{"compound": "CuV2Te4", "space_group": "Pm, No. 6", "method": "r2SCAN", "net magnetic moment [μB/formula unit]": 3.65}
{"compound": "LuGaO3", "space_group": "P6_3/mmc, No. 194", "method": "r2SCAN", "net magnetic moment [μB/formula unit]": 0.00}
{"compound": "RaPtP", "space_group": "P2_13, No. 198", "method": "r2SCAN", "net magnetic moment [μB/formula unit]": 0.00}
{"compound": "NiTcF6", "space_group": "P2_1/c, No. 14", "method": "r2SCAN+U", "net magnetic moment [μB/formula unit]": 1.00}
{"compound": "zinc-blende AlP", "method": "HSE06", "net magnetic moment [μB/formula unit]": 0.00}
{"compound": "Ti3Ga2", "space_group": "C2/m, No. 12", "method": "PBEsol", "remark": "another spin order may be lower", "net magnetic moment [μB/formula unit]": 0.73}
{"compound": "X1-Tm2SiO5", "method": "r2SCAN", "remark": "4f moments left out", "net magnetic moment [μB/formula unit]": 0.00}
{"compound": "Be15InGe16P32", "space_group": "P-4, No. 81", "method": "HSE06", "net magnetic moment [μB/formula unit]": 0.00}
{"compound": "La8Sb5As", "space_group": "I-4, No. 82", "method": "r2SCAN+rVV10", "net magnetic moment [μB/formula unit]": 0.00}
{"compound": "Li2Ta7C6N2", "space_group": "P-3m1", "method": "r2SCAN", "net magnetic moment [μB/formula unit]": 0.00}
{"compound": "CuZrF6", "space_group": "I4/m", "method": "r2SCAN", "remark": "other calculations of this phase find no net moment", "net magnetic moment [μB/formula unit]": 1.00}
{"compound": "TiP2", "space_group": "I4/mcm, No. 140", "method": "r2SCAN", "net magnetic moment [μB/formula unit]": 0.00}
{"compound": "FeCo4Pd", "space_group": "P3m1, No. 156", "method": "HSE06", "remark": "another spin order may be lower", "net magnetic moment [μB/formula unit]": 11.44}
{"compound": "AlB2", "space_group": "P6/mmm, No. 191", "method": "r2SCAN", "net magnetic moment [μB/formula unit]": 0.00}
{"compound": "Ni3Au3Ag2", "space_group": "Fmm2, No. 42", "method": "PBEsol", "remark": "doubtful; another spin order may be lower", "net magnetic moment [μB/formula unit]": 0.93}
{"compound": "LiB2F7", "space_group": "P-1, No. 2", "method": "r2SCAN", "net magnetic moment [μB/formula unit]": 0.00}
{"compound": "K3AcNp2Te6", "space_group": "C2/m, No. 12", "method": "r2SCAN+rVV10", "net magnetic moment [μB/formula unit]": 8.00}
{"compound": "cubic perovskite LaFeO3", "method": "LDA", "remark": "another spin order may be lower", "net magnetic moment [μB/formula unit]": 2.75}
{"compound": "Lu2AsTe", "space_group": "R-3m, No. 166", "method": "r2SCAN+rVV10", "net magnetic moment [μB/formula unit]": 0.00}
{"compound": "RbKSiO3", "space_group": "Ama2, No. 40", "method": "r2SCAN", "net magnetic moment [μB/formula unit]": 0.00}
{"compound": "Ti3ZnB4", "space_group": "Pmmm, No. 47", "method": "r2SCAN", "net magnetic moment [μB/formula unit]": 0.00}
{"compound": "Zr2MnPd9", "space_group": "P4/mmm, No. 123", "method": "r2SCAN", "net magnetic moment [μB/formula unit]": 4.39}
{"compound": "Cs2MnI6", "space_group": "Fm-3m", "method": "vdW-DF2", "net magnetic moment [μB/formula unit]": 3.11}
{"compound": "FeCrGe", "space_group": "P6_3/mmc, No. 194", "method": "PBEsol", "remark": "another spin order may be lower", "net magnetic moment [μB/formula unit]": 4.03}
{"compound": "Mg2NbN3", "space_group": "Fddd, No. 70", "method": "r2SCAN", "net magnetic moment [μB/formula unit]": 0.00}
{"compound": "ZnGe2P2Se2", "space_group": "Pm, No. 6", "method": "optB86b-vdW", "net magnetic moment [μB/formula unit]": 0.00}
{"compound": "ZnBe2N2", "space_group": "P-3m1, No. 164", "method": "r2SCAN", "net magnetic moment [μB/formula unit]": 0.00}
{"compound": "CaMgIn", "space_group": "Pnma, No. 62", "method": "PBE", "net magnetic moment [μB/formula unit]": 0.00}
{"compound": "Dy3Fe2Si3", "space_group": "Cmcm, No. 63", "method": "r2SCAN", "remark": "4f moments left out", "net magnetic moment [μB/formula unit]": 0.00}
{"compound": "La3GeTe2", "space_group": "Immm, No. 71", "method": "r2SCAN+rVV10", "net magnetic moment [μB/formula unit]": 0.00}
{"compound": "Sr2NI", "space_group": "R-3m, No. 166", "method": "r2SCAN+rVV10", "net magnetic moment [μB/formula unit]": 0.00}
{"compound": "K3Au4", "space_group": "Cmcm", "method": "r2SCAN", "net magnetic moment [μB/formula unit]": 0.00}